First-principles data

1. trigonal EuMg5Bi2Sb2 (P-3m1): r2SCAN+rVV10 site moments (Eu) 6.91 μB
2. hexagonal La3NiGaS7 (P6_3): DFT-r2SCAN (remark: without LO-TO splitting) highest zone-center phonon 376 cm-1
3. LaCu2Al3 (Cmcm): DFT-r2SCAN formation energy -0.44 eV/atom
4. NbV2Ga4 (I4/mmm): r2SCAN + SOC magnetic anisotropy constant -0.21 MJ/m³, magnetic anisotropy energy -0.069 meV per magnetic atom
5. orthorhombic MnCo4Ga3 (Pmmm): DFT-r2SCAN plasma frequency 3.38 eV, rms Fermi velocity 3.91 ×10⁵ m/s, resistivity times mean free path 18.1 ×10⁻¹⁶ Ω m², lowest plasma frequency 2.32 eV, highest plasma frequency 3.94 eV, resistivity times mean free path along best axis 13.3 ×10⁻¹⁶ Ω m²
6. InSb2S4F (C2/m), (20-1) surface, ending in S over Sb: r2SCAN+rVV10 surface energy 0.35 J/m2
7. silicon-I, H(i)-N(i) associate: DFT-HSE06 net spin moment (charge 0) 0 μB
8. MnGe2I6 (P-31m): r2SCAN+U+rVV10 largest spin moment within a sphere 4.62 μB
9. Im-3m Fe(100) on I-42m Cu2CdGeTe4(001): r2SCAN+rVV10 shortest distance across 2.41 Å, interface dipole -0.44 eV
10. monoclinic LaAg2BiS4 (P2/m): HSE06 + SOC undoped conductivity over relaxation time (best conducting, 600 K) 0.00034 ×10¹⁸ per Ω m s, undoped conductivity over relaxation time (best conducting, 900 K) 0.024 ×10¹⁸ per Ω m s, undoped conductivity over relaxation time (second, 600 K) 0.00033 ×10¹⁸ per Ω m s, undoped conductivity over relaxation time (second, 900 K) 0.018 ×10¹⁸ per Ω m s, undoped conductivity over relaxation time (third, 600 K) 0.00014 ×10¹⁸ per Ω m s, undoped conductivity over relaxation time (third, 900 K) 0.0096 ×10¹⁸ per Ω m s
11. cubic magnesium indium sulfide (Fd-3m), In(Mg) center: r2SCAN with HSE06 band edges transition level above valence band (+1/-1) 2.53 eV, transition level below conduction band (+1/-1) 0.22 eV
12. orthorhombic Nb2Co2GeSi (Pmc2_1): OFR2 density of states within about 0.4 eV of the Fermi level 0.556 states/eV per atom
13. tetragonal ordered Mg0.4Hg0.6Te (I-4m2): DFT-PBEsol theoretical smallest direct gap 0.292 eV
14. monoclinic CaV3O8 (C2/m): r2SCAN+U nearest neighbours (V–O) 1.64 Å, nearest neighbours (Ca–O) 2.38 Å
15. monoclinic P2Se (P2_1/m): r2SCAN+rVV10 elastic constant (C44) 23.3 GPa, elastic constant (C55) 13.6 GPa, elastic constant (C66) 44.5 GPa, elastic constant (C15) -3.5 GPa, elastic constant (C25) -2.7 GPa, elastic constant (C35) -0.2 GPa
16. ZnCoPdO4 (Imma): r2SCAN+U bulk over shear modulus 3.04, longitudinal sound speed 6.20 km/s, transverse sound speed 2.96 km/s, mean sound speed 3.33 km/s, Debye temperature 447 K, minimum lattice thermal conductivity 1.4 W/(m K)
17. monoclinic MgAg8Al2 (C2/m): DFT-r2SCAN formation energy -0.08 eV/atom
18. monoclinic Rb3CePu2Se6 (C2/m): r2SCAN+rVV10 magnetisation 0.33 T
19. cubic indium sesquioxide, Ge(In)-Zn(In) associate: DFT-HSE06 binding energy (positive if they attract) (Ge_In(+1) + Zn_In(0) → Ge_In–Zn_In(+1)) 0.20 eV, binding energy (positive if they attract) (Ge_In(+1) + Zn_In(-1) → Ge_In–Zn_In(0)) 0.49 eV
20. SrCaMg2Ag4 (Pmm2), -1.2% biaxial strain in the (010) plane: r2SCAN-L theoretical band gap 0.00 eV
21. TiTaW2 (F-43m), (110) surface, 6.7 Å film: DFT-HSE06 theoretical band gap 0.00 eV
22. Cs2MnF5 (P4/mmm), Co substituting for Mn, 1 in 4: PBEsol+U (remark: not the ground state) net spin moment of the cell 14 μB, largest spin moment on one atom 3.408 μB
23. BaC2 (C2/c): DFT-r2SCAN (remark: doubtful) lattice constant c 8.233 Å
24. cubic BaSrIn (F-43m): DFT-HSE06 density of states within about 0.2 eV of the Fermi level 1.352 states/eV per atom, mean Fermi velocity 2.017 10⁵ m/s, shear modulus (Hill average) 7.14 GPa, Young's modulus (Hill average) 18.86 GPa, elastic constant C11 32.86 GPa, elastic constant C12 9.80 GPa
25. SrCmN2 (R-3m): DFT-HSE06 theoretical gap of one spin 3.20 eV
26. CaAgTeBr (R-3m): PET-MAD-S 1.6+D3(BJ) (machine-learned potential) volume 28.9 Å³/atom
27. orthorhombic Sr3Al2As4 (Pnnm): r2SCAN+rVV10 electron density of states mass 0.71 m_e, effective density of conduction states at 300 K 1.5e+19 per cm³, distance to the next conduction band 0.00 eV, hole mass 0.47 m_e, hole density of states mass 1.3 m_e, effective density of valence states at 300 K 3.9e+19 per cm³
28. La2MgGeO6 (R-3), Mg vacancy: r2SCAN with HSE06 band edges (remark: further charges may be stable) emission width at 300 K (electron capture at charge +2) 1.15 eV
29. TiNb5Co6 (Immm): DFT-r2SCAN plasma frequency 3.84 eV, rms Fermi velocity 4.14 ×10⁵ m/s, resistivity times mean free path 15.9 ×10⁻¹⁶ Ω m², lowest plasma frequency 3.67 eV, highest plasma frequency 3.94 eV, resistivity times mean free path along best axis 15.3 ×10⁻¹⁶ Ω m²
30. orthorhombic NiAg11Sn4 (Pmm2), Au(Ag) center (site 1 of 7), 1 in 22: DFT-r2SCAN density of states within about 0.4 eV of the Fermi level 0.318 states/eV per atom
31. monoclinic CrBrCl (Cm): r2SCAN+U+rVV10 electron mass within layers 1.6 m_e, electron density of states mass 5.8 m_e, effective density of conduction states at 300 K 3.5e+20 per cm³, distance to the next conduction band of its spin 2.00 eV, hole mass 5.7 m_e, hole mass within layers 4.1 m_e
32. monoclinic La2Lu2S4TeSe (C2): rev-vdW-DF2 formation energy -2.02 eV/atom